hexagonal LuAuAl in P6̄2m was studied in DFT-r2SCAN, where its formation energy from the elements equals -0.8 eV/atom.
Within r2SCAN+rVV10, orthorhombic potassium germanium tribromide (KGeBr₃) in Pna2₁ is found to have a formation energy from the elements of -1.2 eV/atom.
Ba2As3P4Br in P21/m was studied in r2SCAN+rVV10, where its mean atomic volume equals 27 Å3/atom.
trigonal Rb₂PdC₂ in P3̄m1 was studied in DFT-PBE, where its formation energy from the elements equals 0.0 eV/atom.
A neutral oxygen monovacancy (site 3 of 3) in orthorhombic ZrTi₃O₈ in C222 (pure-element reservoirs, 36-atom supercell) was studied in DFT-r2SCAN (remark: doubtful: it includes the strain energy of another functional's geometry), where its formation energy equals 5.6 eV.
Within DFT-PBEsol, trigonal Li₅Pt₄ in P3̄m1 is found to have a spin polarization of the current (negative for minority spin) of 0.0 %.
tetragonal CdZn₂Se₃ in I4̄m2 was studied in PET-OMAD-S (machine-learned potential), where its elastic constant C44 equals 30.96 GPa, its polycrystalline Poisson's ratio ν (Hill average) equals 0.326, its polycrystalline longitudinal elastic wave velocity v_l equals 3.994 km/s, its shear sound speed (polycrystalline) equals 2.027 km/s and its Debye temperature from elastic constants equals 234.0 K.
tetragonal PtAu in P4/mmm was studied in DFT-PBE, where its mean atomic volume equals 17 Å3/atom.
Hf3V3Ga2B in P-62m was studied in DFT-r2SCAN, where its compression modulus equals 155 GPa.
A sheet of hexagonal tungsten disulphide (WS₂) in P6₃/mmc (2 monolayers) was studied in SevenNet-0+D3(BJ) (machine-learned potential), where its energy of cleavage equals 0.5 J m-2.
Within DFT-PBEsol, tetragonal W₂RhAl₅ in P4/mmm is found to have a lowest optical phonon frequency at Γ (imaginary shown as negative) of 81.56 cm⁻¹, an e-ph resistivity at 300 K (I ∥ ab) of 55.28 uOhm cm, a c-axis electron-phonon resistivity at 300 K of 75.66 uOhm cm, a λ_e-ph of 0.624 and a conduction-electron mean free path at 300 K of 2.910 nm.
(Mg, Ag)-codoped CuAlO₂ (10^20.7 and 10^17.4 cm⁻³, respectively) grown at 700 °C and a hydrogen partial pressure of 10^−0.5 bar with anion share 0.6 and copper share 1 was studied in VASP (PBEsol) (remark: hydrogen from H2 or its compound with the anion, whichever gives it the lower chemical potential), where its log10 of the hole concentration in cm⁻³ equals 18.90, its E_A − E_V equals 0.541 eV, its common logarithm of the compensating charge per cubic centimetre equals 12.35 and its chemical potential excess over saturation equals -0.494 eV.
tetragonal CdZnBe₂Te₄ in I4̄2m was studied in r2SCAN+rVV10, where its mean atomic volume equals 27 Å3/atom.
orthorhombic KNi₄Se₄ in Cmmm was studied in DFT-r2SCAN (remark: the magnetic order is undecided), where its largest site-resolved magnetic moment equals 0.94 μ_B, its magnetic polarization J equals 0.00 T, its magnitude of the spin polarisation P at the Fermi energy equals 0.0 % and its energy by which FM order is favored over the best competing order equals -2 meV per magnetic atom.
tetragonal Sb₂AlP₃ in I4̄m2 was studied in DFT-PBEsol, where its lowest optical phonon frequency at Γ (imaginary shown as negative) equals -40.41 cm⁻¹.
monoclinic Ca₂YTaO₆ in P2₁/c was studied in DFT-HSE06, where its mean atomic volume equals 13 Å3/atom.
Within DFT-r2SCAN, tetragonal barium monoxide (BaO) in P4/nmm is found to have an electron effective mass m* of 0.48 m_0. Measurements on BaO (phase not stated) find an electron mass of 0.59 m_e (600 K, Hall mobility).
wurtzite ZnO in P63mc (+3.6% biaxial strain in the (0001) plane) was studied in PBE+D3(BJ), where its m_h* (harmonic average over directions) equals 0.466 m_0, its strain energy E_s equals 17.05 meV/atom and its mean in-plane stress σ_∥ (positive = tensile) equals 6.309 GPa. In the lab, unstrained ZnO (wurtzite, P63mc) shows a hole mass of 0.59 m_e (single value).
rhombohedral Na₅O₂Cl in R3m was studied in the Bethe-Salpeter equation (on r2SCAN's bands), where its Bethe-Salpeter binding energy E_b of the first singlet exciton equals 0.603 eV, its E(first bright exciton) − E(S_1) equals 0.000 meV, its first bright exciton's total oscillator strength equals 0.38 per nm³, its f_osc (first bright exciton, optimal polarization) equals 0.6 per nm³ and its exciton singlet–triplet splitting equals 49.8 meV.
Within DFT-r2SCAN, rhombohedral Hf₂HgS in R3̄m is found to have a shear elastic modulus of 60 GPa and a Young's modulus of elasticity of 156 GPa.
A sheet of 1T-niobium(IV) selenide (4 monolayers) was studied in PBE+D3(BJ), where its energy of cleavage equals 0.6 J m-2.
antifluorite disodium selenide (biaxial ε_∥ = -2%, (110) plane) was studied in DFT-PBEsol, where its calculated band-gap energy equals 2.0 eV.
Within DFT-r2SCAN, monoclinic Cu₂P₂SeS in Cc is found to have an ε(0) of 14.
tetragonal BaMnNH in P4/nmm was studied in DFT-r2SCAN, where its total magnetic moment per atom equals 0.0 μB per atom.
α-Ta2C in P-3m1 (+1% uniaxial strain along [0001]) was studied in MACE-MPA-0 (machine-learned potential), where its strain energy E_s equals 1.759 meV/atom and its longitudinal stress in uniaxial tension (+) or compression (−) equals 4.063 GPa.
triclinic Li₂HfVO₄ in P1̄ was studied in DFT-r2SCAN, where its formation energy from the elements equals -2.8 eV/atom.
tetragonal Ag₂InGe in P4/mmm was studied in SevenNet-0 (machine-learned potential), where its mean atomic volume equals 20 Å3/atom.
Within DFT-r2SCAN, tetragonal NaRhGe in I4/mmm is found to have a mean atomic volume of 19 Å3/atom.
tetragonal CsSn in P4₂/nmc was studied in DFT-r2SCAN, where its formation energy from the elements equals -0.3 eV/atom.
Within BEEF-vdW, hexagonal lanthanum(III) oxide is found to have a calculated band-gap energy of 3.8 eV. Experimentally, it has a band gap of 6.0 eV (indirect, approximate).
demartinite (potassium silicofluoride) (site: K1) was studied in r2SCAN+U ΔSCF estimate, where its Eu²⁺ 5d level depth below the CBM (est.) equals 0.66 eV.
orthorhombic CsRuWO₆ in Imma was studied in DFT-r2SCAN, where its formation energy from the elements equals -1.9 eV/atom.